DFT results

* CoPSe (Pbca): r²SCAN density of states effective mass for electrons 1.6 m0, effective density of states for electrons at T = 300 K 5e+19 cm⁻³, energy separation to the next conduction band 0.10 eV, effective hole mass 0.64 m0, hole density-of-states effective mass 1.6 m0, N_V (300 K) 4.9e+19 cm⁻³
* Fr2KEuBr6 (No. 225): r2SCAN+rVV10 density of states effective mass for electrons 2.4 m0, effective density of states for electrons at T = 300 K 9.4e+19 cm⁻³, energy distance to the next-lowest conduction band with the same spin orientation 4.60 eV, E_CBM(opposite spin) − E_CBM 4.23 eV, effective hole mass 3.0 m0, hole density-of-states effective mass 2.6 m0
* NaCd2PuO6 (No. 146): r²SCAN density of states effective mass for electrons 4.1 m0, effective density of states for electrons at T = 300 K 2.1e+20 cm⁻³, energy distance to the next-lowest conduction band with the same spin orientation 0.17 eV, E_CBM(opposite spin) − E_CBM 0.19 eV, effective hole mass 2.3 m0, hole density-of-states effective mass 3.4 m0
* perovskite KVF3 (Pm-3m): r2SCAN+U density of states effective mass for electrons 0.54 m0, effective density of states for electrons at T = 300 K 9.9e+18 cm⁻³, energy distance to the next-lowest conduction band with the same spin orientation 0.90 eV, effective hole mass 19 m0, hole density-of-states effective mass 44 m0, N_V (300 K) 7.3e+21 cm⁻³
* LaYO2Se (No. 11): r²SCAN density of states effective mass for electrons 1.6 m0, effective density of states for electrons at T = 300 K 5.1e+19 cm⁻³, energy separation to the next conduction band 0.00 eV, effective hole mass 0.85 m0, hole density-of-states effective mass 1.3 m0, N_V (300 K) 3.8e+19 cm⁻³
* TlInCr2O8·2H2O (C2/m): r²SCAN density of states effective mass for electrons 14 m0, effective density of states for electrons at T = 300 K 1.3e+21 cm⁻³, energy separation to the next conduction band 0.00 eV, effective hole mass 2.3 m0, hole density-of-states effective mass 3.7 m0, N_V (300 K) 1.8e+20 cm⁻³
* C8H4Cu3N7 (No. 15): r2SCAN+rVV10 density of states effective mass for electrons 15 m0, effective density of states for electrons at T = 300 K 1.4e+21 cm⁻³, energy separation to the next conduction band 0.00 eV, effective hole mass 6.4 m0, hole density-of-states effective mass 11 m0, N_V (300 K) 8.7e+20 cm⁻³
* RbKMnF4 (No. 107): r2SCAN+U density of states effective mass for electrons 0.52 m0, effective density of states for electrons at T = 300 K 9.5e+18 cm⁻³, energy distance to the next-lowest conduction band with the same spin orientation 1.60 eV, effective hole mass 39 m0, hole density-of-states effective mass 22 m0, N_V (300 K) 2.6e+21 cm⁻³